{"formula": "Hf2ZrTiO8", "sg": "P-42m", "xc": "MACE-MPA-0 (machine-learned potential)", "cell volume V (12 atoms) [Å³]": 132.5}
{"formula": "monoclinic Sr3N2", "sg": "#12", "xc": "HSEsol", "volume of the conventional unit cell [Å³]": 615.5, "number of atoms in the cell": 30}
{"formula": "orthorhombic Nb3Ga", "sg": "#59", "xc": "HSE06", "unit cell volume [Å³]": 137.4, "number of formula units Z": 2, "volume per atom [Å³]": 17.18}
{"formula": "tetragonal Ge2TeS", "sg": "#123", "xc": "PET-OMAD-S (machine-learned potential)", "unit cell volume [Å³]": 90.85, "number of formula units Z": 1}
{"formula": "rhombohedral Ba2LaTaSe6", "sg": "#148", "xc": "r²SCAN", "volume of the conventional unit cell (hexagonal axes) [Å³]": 926.0, "number of atoms in the cell": 30}
{"formula": "monoclinic Rb3KAu2Sb2", "sg": "#6", "xc": "r²SCAN+rVV10", "volume of the conventional unit cell [Å³]": 285.3, "number of formula units Z": 1}
{"formula": "orthorhombic YScIn4Al2N8", "sg": "#42", "xc": "SevenNet-0 (machine-learned potential)", "volume of the conventional unit cell [Å³]": 776.7, "number of formula units Z": 4}
{"formula": "Pd2InO4", "sg": "I41/a", "xc": "r²SCAN", "cell volume V [Å³]": 317.5, "number of formula units Z": 4}
{"formula": "orthorhombic SrCaTi2O6", "sg": "#26", "xc": "r²SCAN+rVV10", "cell volume [Å³]": 230.0, "number of atoms in the cell": 20}
{"formula": "orthorhombic Hf5C4N", "sg": "#71", "xc": "HISS", "volume of the unit cell [Å³]": 245.0, "number of formula units Z": 2}
{"formula": "cubic Li3WAl4", "sg": "#229", "xc": "r²SCAN", "conventional cell volume [Å³]": 233.9, "number of atoms in the cell": 16}
{"formula": "tetragonal Ga2Se3", "sg": "#109", "xc": "r²SCAN", "volume of the unit cell [Å³]": 563.2, "number of formula units Z": 4, "volume per atom [Å³]": 28.16}
{"formula": "orthorhombic Cu4AuSi", "sg": "#74", "xc": "r²SCAN", "unit cell volume (24 atoms) [Å³]": 307.4}
{"formula": "tetragonal RuIr8", "sg": "#139", "xc": "MACE-MPA-0 (machine-learned potential)", "unit cell volume (Z = 2) [Å³]": 257.7}
{"formula": "Na3C26(BH4)2", "sg": "P3", "xc": "r²SCAN+rVV10", "unit-cell volume (Z = 2) [Å³]": 739.4}
{"formula": "trigonal Ag5Pb2O6", "sg": "#162", "xc": "r²SCAN", "unit cell volume [Å³]": 198.1, "number of formula units Z": 1}
{"formula": "Sr2MoO4", "sg": "Cmce", "xc": "r²SCAN+U+rVV10", "unit cell volume (Z = 8) [Å³]": 803.0}
{"formula": "monoclinic Ag2Al2TeS3", "sg": "#5", "xc": "MACE-MPA-0 (machine-learned potential)", "cell volume [Å³]": 384.0, "number of formula units Z": 2}
{"formula": "ScO(OH)", "sg": "R3m", "xc": "r²SCAN+rVV10", "unit cell volume (hexagonal axes, Z = 3) [Å³]": 125.0, "volume per atom [Å³]": 10.42}
{"formula": "orthorhombic Fe2SnGe", "sg": "#71", "xc": "AM05", "cell volume [Å³]": 105.4, "number of atoms in the cell": 8}
{"formula": "cubic V3CrRu4", "sg": "#229", "xc": "r²SCAN", "remark": "doubtful", "conventional cell volume [Å³]": 215.4, "number of formula units Z": 2, "volume per atom [Å³]": 13.46}
{"formula": "monoclinic HfSn2PtSe8", "sg": "#10", "xc": "r²SCAN+D3(BJ)", "unit-cell volume [Å³]": 303.2, "number of atoms in the cell": 12, "volume per atom [Å³]": 25.27}
{"formula": "La3Rh2Au4", "sg": "C2/m", "xc": "r²SCAN", "unit cell volume [Å³]": 418.1, "number of atoms in the cell": 18}
{"formula": "trigonal Zr5Al3C7", "sg": "#156", "xc": "r²SCAN", "unit cell volume (Z = 1) [Å³]": 187.1, "volume per atom [Å³]": 12.47}
{"formula": "tetragonal TcFe2Pd5", "sg": "#139", "xc": "r²SCAN", "cell volume V (16 atoms) [Å³]": 229.6}
{"formula": "rhombohedral NaScSe2", "sg": "#166", "xc": "r²SCAN", "conventional cell volume (hexagonal axes, 12 atoms) [Å³]": 275.8}
{"formula": "tetragonal SiCO4", "sg": "#125", "xc": "MACE-MPA-0 (machine-learned potential)", "unit cell volume (12 atoms) [Å³]": 84.24, "volume per atom [Å³]": 7.020}
{"formula": "trigonal HfO2", "sg": "#164", "xc": "PBE+D3(BJ)", "unit cell volume (Z = 1) [Å³]": 42.38}
{"formula": "tetragonal Mn6SiSnC2", "sg": "#123", "xc": "PBEsol", "unit cell volume (10 atoms) [Å³]": 107.6, "volume per atom [Å³]": 10.76}
{"formula": "rhombohedral Rh2Bi3I2", "sg": "#166", "xc": "r²SCAN+D4", "cell volume V (hexagonal axes, Z = 3) [Å³]": 629.4}
{"formula": "SrAgNiAs2", "sg": "I-4m2", "xc": "PET-OMat-S (machine-learned potential)", "cell volume V [Å³]": 200.9, "number of atoms in the cell": 10}
{"formula": "tetragonal BaMnRhP2", "sg": "#119", "xc": "HSE06", "conventional cell volume [Å³]": 188.5, "number of atoms in the cell": 10, "volume per atom [Å³]": 18.85}